Simulation summary

Task: estimate the r2SCAN result for interstitial C (C_{i}) in Ni3Si2 in #63.
Answer: binding energy of one added C atom -2.58 eV, volume that one added C atom takes up 9.1 Å³ and change of the cell's net moment with one C atom added 0.00 μB